Calculated properties

Formula, Space group, Functional, Computed least direct gap by G0W0 with spin-orbit coupling [eV], Computed excess of the least direct gap over the band gap by G0W0 with spin-orbit coupling [eV]
Li4O3H2, #139, G0W0@r²SCAN, 7.48, 0.00
BiInTe, Pnma, G0W0@r²SCAN (with r²SCAN's spin-orbit coupling added), 0.54, 0.03
InSrBaSbO6, #216, G0W0@r²SCAN (with r²SCAN's spin-orbit coupling added), 3.44, 0.00